DFT results

* YGa3Al2 in P-3m1: DFT (r2SCAN) (remark: metallic, and in good metals electrons carry most of the heat) κe (Wiedemann–Franz, 300 K) 51 W m⁻¹ K⁻¹, bulk modulus divided by modulus of rigidity 1.50, vl 5.28 km s⁻¹, S-wave velocity VS 3.14 km s⁻¹, average sound velocity 3.47 km s⁻¹, Debye temperature 391 K, κph,min 0.92 W m⁻¹ K⁻¹
* intermetallic Sr₂Pd₂In in C2/c: DFT (r2SCAN) (remark: metallic, and in good metals electrons carry most of the heat) κe (Wiedemann–Franz, 300 K) 27 W m⁻¹ K⁻¹, bulk modulus divided by modulus of rigidity 2.33, vl 3.64 km s⁻¹, S-wave velocity VS 1.90 km s⁻¹, average sound velocity 2.13 km s⁻¹, Debye temperature 215 K, κph,min 0.48 W m⁻¹ K⁻¹